crystal, space group, case, functional, remark, result, experiment
As2EuRu2, "I4/mmm, tetragonal", -, r²SCAN, -, mean Bader basin volume (Eu) 19.4 Å³; mean Bader basin volume (Ru) 17.9 Å³; mean Bader basin volume (As) 19.4 Å³, -
AgGaLa3, "Cmcm, orthorhombic", -, r²SCAN, -, net moment 0.31 μB per atom, -
(0001)-oriented 9R copper surface, -, 12.4-Å-thick slab, HSEsol, "doubtful: the k-mesh, or the interpolation on it, may be too coarse", work function 4.70 eV, "Cu (phase not stated): work function 4.48 eV (approximate, surface state affects value, photoelectric threshold)"
LaO2SeY, "P2_1/m, monoclinic", -, r2SCAN shifted to the HSE06 gap, -, refractive index at 589 nm (perpendicular to the bc plane) 2.24; refractive index at 589 nm (along b) 2.28; refractive index at 589 nm (along c) 2.36, -
Li4CaN2, I41/amd, -, r²SCAN, -, energy of formation -0.59 eV per atom, -
Ge3O8SiSr12, "P4_2/nmc, tetragonal", -, r²SCAN, -, calculated band gap 1.30 eV, -
(112)-oriented AlBaFO4Sr2 surface, "I4/mcm, tetragonal", "outermost layer half a layer of Al2F2, subsurface O, from the bulk band edges", r²SCAN, -, surface electron affinity -0.22 eV, -
Ba2NiPt4Sb3, "P-4m2, tetragonal", -, r²SCAN, -, plasma frequency 2.95 eV; rms Fermi velocity 4.17 ×10⁵ m/s; resistivity times mean free path 25.7 ×10⁻¹⁶ Ω m²; lowest plasma frequency 1.41 eV; highest plasma frequency 3.48 eV; resistivity times mean free path along best axis 19.0 ×10⁻¹⁶ Ω m², -
AgBa2Cu3Sb4, "P-4m2, tetragonal", 121Sb Mössbauer spectroscopy, r2SCAN+rVV10, -, mean isomer shift against InSb 0.13 mm/s, -
PdRh4Ru, "P4/mmm, tetragonal", -, r²SCAN, -, resistivity times mean free path along worst axis 6.15 ×10⁻¹⁶ Ω m²; spin polarisation of current -8 %, -
Au2Cu2Ni5, "Immm, orthorhombic", -, r²SCAN, -, density of states within about 0.2 eV of the Fermi level 0.934 states/eV per atom; spin polarisation near the Fermi level -66.32 %; largest spin moment on one atom 0.592 μB, -
BaCo2Ge2, "I4/mmm, tetragonal", -, r2SCAN with spin–orbit coupling, -, "orbital moments (spins along [110], Co) 0.073 μB; orbital moments (spins along [1 −1 0], Co) 0.069 μB", -
MgZnS2, Pmn21, -, r2SCAN shifted to the HSE06 gap, -, onset of direct absorption at 1 per μm 3.94 eV; calculated onset above band gap 0.04 eV; onset of direct absorption at 10 per μm 4.83 eV; direct absorption at 589 nm 0.00 per μm; efficiency of an ideal solar cell 0.5 μm thick by direct absorption 0.1 %, -
titanium aluminium carbide 312 MAX phase, -, "Mg substitutional on Ti (6-fold site), 1/24 substitution", HSE, -, density of states within about 0.4 eV of the Fermi level 0.227 states/eV per atom, -
Lu6Pt7Cu, R-3, interstitial He, MS2, in a cell of 14 atoms, binding energy of one added He atom -1.92 eV; volume that one added He atom takes up 7.2 Å³, -
KGaZrBr6, P-31c, -, r2SCAN+rVV10, -, quadrupole coupling size (Ga) 3.02 MHz; highest NQR line (Ga) 1.51 MHz; field gradient Vzz (Zr) 0.056 ×10²¹ V/m²; field gradient's asymmetry (Zr) 0.00; quadrupole coupling size (Zr) 0.237 MHz; highest NQR line (Zr) 0.071 MHz, -